First-principles data

crystal; space group; functional; result
GaSI; Pca21, #29; r²SCAN+rVV10 shifted to the HSE06 gap; "n∞ 2.22; electronic dielectric constant 4.91; 589 nm refractive index 2.33; optical anisotropy Δn in the long-wavelength limit 0.181; Δn(589 nm) 0.216; Abbe number Vd 14"
Mg2VBr6; P-31m, #162; r²SCAN+U+rVV10 shifted to the HSE06 gap; "n∞ 1.86; electronic dielectric constant 3.44; 589 nm refractive index 1.89; optical anisotropy Δn in the long-wavelength limit 0.037; Δn(589 nm) 0.041; Abbe number Vd 39"
Li4Sn3S8; R-3m, #166; r²SCAN shifted to the HSE06 gap; "n∞ 2.39; electronic dielectric constant 5.71; 589 nm refractive index 2.54; optical anisotropy Δn in the long-wavelength limit 0.113; Δn(589 nm) 0.155; direct optical absorption onset E_onset at 1 μm⁻¹ 2.61 eV"
Fr2AgAlF6; Fm-3m, #225; r²SCAN shifted to the HSE06 gap; "n∞ 1.59; electronic dielectric constant 2.53; 589 nm refractive index 1.60; Abbe number Vd 80; direct optical absorption onset E_onset at 1 μm⁻¹ 6.75 eV; calculated optical absorption onset relative to Eg 1.22 eV"
NaBaVO4; Cmcm, #63; r²SCAN shifted to the HSE06 gap; "n∞ 1.81; electronic dielectric constant 3.28; 589 nm refractive index 1.85; optical anisotropy Δn in the long-wavelength limit 0.038; Δn(589 nm) 0.039; Abbe number Vd 30"
ZnBeCr4S8; F-43m, #216; r²SCAN shifted to the HSE06 gap; "n∞ 2.79; electronic dielectric constant 7.76; 589 nm refractive index 3.07; direct optical absorption onset E_onset at 1 μm⁻¹ 2.56 eV; calculated optical absorption onset relative to Eg 0.17 eV; direct optical absorption onset E_onset at 10 μm⁻¹ 2.90 eV"
Na2HfTe3; C2/m, #12; r²SCAN shifted to the HSE06 gap + SOC; "n∞ 2.89; electronic dielectric constant 8.37; 589 nm refractive index 3.66; optical anisotropy Δn in the long-wavelength limit 0.275; Δn(589 nm) 0.938; direct optical absorption onset E_onset at 1 μm⁻¹ 1.67 eV"
HgRh(SO4)2; P-1, #2; r²SCAN shifted to the HSE06 gap; "n∞ 2.11; electronic dielectric constant 4.45; 589 nm refractive index 2.18; optical anisotropy Δn in the long-wavelength limit 0.183; Δn(589 nm) 0.621; direct optical absorption onset E_onset at 1 μm⁻¹ 1.61 eV"
Cs4La3PuTe8; R-3m, #166; r²SCAN+rVV10 shifted to the HSE06 gap; "n∞ 2.33; electronic dielectric constant 5.43; 589 nm refractive index 2.55; optical anisotropy Δn in the long-wavelength limit 0.123; Δn(589 nm) 0.258; direct optical absorption onset E_onset at 1 μm⁻¹ 2.15 eV"
Ba2AgN; R3m, #160; r²SCAN+rVV10 shifted to the HSE06 gap; "n∞ 3.52; electronic dielectric constant 12.4; 589 nm refractive index 3.74; optical anisotropy Δn in the long-wavelength limit 0.258; Δn(589 nm) 1.230; direct optical absorption onset E_onset at 1 μm⁻¹ 1.03 eV"
ZnAl2S4; I-4, #82; r²SCAN shifted to the HSE06 gap; "n∞ 2.19; electronic dielectric constant 4.78; 589 nm refractive index 2.26; optical anisotropy Δn in the long-wavelength limit 0.003; Δn(589 nm) 0.002; Abbe number Vd 24"
KNaMgTe2; I-4m2; r²SCAN+rVV10 shifted to the HSE06 gap; "n∞ 2.22; electronic dielectric constant 4.91; 589 nm refractive index 2.39; optical anisotropy Δn in the long-wavelength limit 0.045; Δn(589 nm) 0.079; direct optical absorption onset E_onset at 1 μm⁻¹ 2.76 eV"
Mg3SnTe4; P2/c, #13; r²SCAN+rVV10 shifted to the HSE06 gap; "n∞ 3.41; electronic dielectric constant 11.7; 589 nm refractive index 4.91; optical anisotropy Δn in the long-wavelength limit 0.015; Δn(589 nm) 0.829; direct optical absorption onset E_onset at 1 μm⁻¹ 1.55 eV"
C12H14ClN5O2S; P-1, #2; r²SCAN+rVV10 shifted to the HSE06 gap; "n∞ 1.76; electronic dielectric constant 3.09; 589 nm refractive index 1.80; optical anisotropy Δn in the long-wavelength limit 0.349; Δn(589 nm) 0.389; Abbe number Vd 26"
LaCuW2O8; P-1; r²SCAN shifted to the HSE06 gap; "n∞ 2.16; electronic dielectric constant 4.67; 589 nm refractive index 2.27; optical anisotropy Δn in the long-wavelength limit 0.242; Δn(589 nm) 0.324; Abbe number Vd 12"
ordered Ba0.25Ca0.75Br2; R-3m, #166; r²SCAN+rVV10 shifted to the HSE06 gap; "n∞ 1.76; electronic dielectric constant 3.10; 589 nm refractive index 1.79; optical anisotropy Δn in the long-wavelength limit 0.036; Δn(589 nm) 0.038; Abbe number Vd 35"